Task: estimate the r2SCAN+rVV10 result for a (11-20) slab of CaCu5-type SrCu5.
Answer: specific surface energy 1.37 J m-2

Q: What does r2SCAN+rVV10 give for Cs2TaBr4F2 in C2/m?
A: The electron occupation of the 2p subshell per fluorine atom is 5.5 and the centroid of the occupied F 2p PDOS (E_VBM = 0) is -6.56 eV.

Q: What does hybrid DFT (HSE06) give for beta-tellurium(I) iodide?
A: The calculated bandgap energy is 1.33 eV.
When it is measured, the band gap is 0.78 eV (β, single crystal, thermal gap from conductivity, electrical conductivity vs temperature).

Q: What does r2SCAN+U give for LiIn2NpCl6 in C2/m?
A: The E_hull is 52 meV atom⁻¹ and the crystal density is 4.03 g cm⁻³.